With DFT (r2SCAN), we obtain for FeNi4Pt3 [C2/m] a magnetic moment of 0.91 μB per atom. With r2SCAN+rVV10, we obtain for C6H7ClCoN2O3 [P2_1/c] a per-atom electron population of the occupied N(2p) states of 3.3, a DOS-weighted average of E − E_VBM over occupied N 2p states of -5.51 eV, a per-atom electron population of the occupied H(1s) states of 0.6, a DOS-weighted average of E − E_VBM over occupied H 1s states of -6.16 eV, a per-atom electron population of the occupied Cl(3p) states of 5.6 and a DOS-weighted average of E − E_VBM over occupied Cl 3p states of -2.24 eV. With r2SCAN with HSE06 band edges, we obtain for Li on the Mg site in Mg2InSbN4 [Pmn2_1] (atomic chemical potentials pinned by the products of host decomposition) (remark: further charges may be stable) a formation energy (charge +1, Fermi level at VBM) of 2.36 eV, a formation energy (charge 0, Fermi level at VBM) of 2.39 eV and a formation energy (charge -1, Fermi level at VBM) of 3.26 eV. With BEEF-vdW, we obtain for SrCa3S4 [P4/mmm] (-0.75% uniaxial deformation along [110]) a cell volume per atom of 24.8 Å3/atom. Calculations on BaUO4 [Pbcm] (for T = 600 K) with DFT (r2SCAN) yield a median phonon mean free path for heat conduction of 3.1 nm, a median group velocity of heat-carrying phonons of 2.2 km s⁻¹ and a median relaxation time of heat-carrying phonons of 2.1 ps. Calculations on δ-U2Ti with DFT (r2SCAN) yield a reflectivity at 450 nm of 68 %, a reflectivity at 550 nm of 67 %, a reflectivity at 633 nm of 67 % and a reflectivity at 650 nm of 67 %. With r2SCAN+rVV10, we obtain for Ba4BiAsCl2 [P2/m] an electron mass parallel to the a-axis of 0.43 m₀, a b-axis electron effective mass of 0.49 m₀ and an effective mass of electrons along the ab-plane normal of 0.50 m₀. With DFT (r2SCAN), we obtain for YTiIr2Al [I-4m2] a D(EF) of 0.72 per eV per atom. With r2SCAN+rVV10 with HSE06 band edges, we obtain for a bilayer with WTe2 on top of PdSe2 (remark: this method failed a lab check: barrier for holes) a valence band offset Ev(PdSe2) − Ev(WTe2) of -1.143 eV. Calculations on Ag4PbCl6 [Cm] with r2SCAN+rVV10 yield an average Bader volume per Ag atom of 19.3 Å^3, an average Bader volume per Pb atom of 23.9 Å^3 and an average Bader volume per Cl atom of 25.2 Å^3. With PET-OMat-S (machine-learned potential), we obtain for TaVAu10 [Imm2] (remark: not the ground state) a formation energy per atom of -0.02 eV atom⁻¹. With hybrid DFT (HSE06), we obtain for a random alloy of LiNb0.375Ta0.625O3 [R3c] a computed band gap with SOC of 5.09 eV, a computed direct gap Eg^dir of 5.15 eV, a computed Eg bowing factor of 0.72 eV and a bowing parameter b (with SOC) of 0.57 eV.